{"formula": "ε-bismuth sesquioxide", "sg": "Pccn", "case": "substitutional zirconium impurity at the bismuth site", "xc": "r²SCAN with HSE06 band edges", "transition level above valence band (+1/0) [eV]": 3.26, "transition level below conduction band (+1/0) [eV]": 0.01}
{"formula": "Mg2Te2O7", "sg": "Cm", "case": "substitutional chlorine impurity at the oxygen site, Wyckoff position 4b at (0.39, 0.19, 0.68)", "xc": "HSE06", "transition level above valence band (+1/-1) [eV]": 2.35, "transition level below conduction band (+1/-1) [eV]": 2.14}